Calculated properties

| formula | space group | functional | result |
|---|---|---|---|
| hafnium titanate | C2/m, monoclinic | PET-MAD-S 1.6 (machine-learned potential) | cell volume (24 atoms) 307.4 Å³; volume per atom 12.81 Å³ |
| ZrPt3Ge2Si2 | Pm | GGA-PBEsol | cell volume 131.7 Å³; number of formula units Z 1 |
| FePd2Pt2 | Cm | MACE-MPA-0 (machine-learned potential) | cell volume 149.5 Å³; number of formula units Z 2 |
| Rb₄MgBr₆ | R3̄c, rhombohedral | r2SCAN+rVV10 | cell volume (hexagonal axes) 2305 Å³; number of formula units Z 6 |
| Ca3UN4 | I4/mmm | HSE06 | cell volume (Z = 2) 234.2 Å³; volume per atom 14.64 Å³ |
| calcite-type scandium borate | - | vdW-DF-cx | cell volume (hexagonal axes) 298.6 Å³; number of formula units Z 6; volume per atom 9.954 Å³ |
| nickel orthosilicate spinel | - | rigid-ion Morse (force field) | cell volume 530.1 Å³; number of formula units Z 8 |
| MgFeF₄ | Cmmm, orthorhombic | MACE-MPA-0 (machine-learned potential) | cell volume (12 atoms) 147.2 Å³ |
| Li₄Zn(CN₂)C | P6̄m2, hexagonal | r²SCAN | cell volume (Z = 1) 96.93 Å³ |
| Mn₆Fe₃Co₂Ni | Cm, monoclinic | r²SCAN | cell volume 243.4 Å³; number of formula units Z 2 |
| Ti₂NS₂ | P3̄m1, trigonal | r²SCAN | cell volume (Z = 1) 76.25 Å³ |
| NbOCl3·H2O | P21 | r²SCAN | cell volume 317.0 Å³; number of atoms in the cell 16; volume per atom 19.81 Å³ |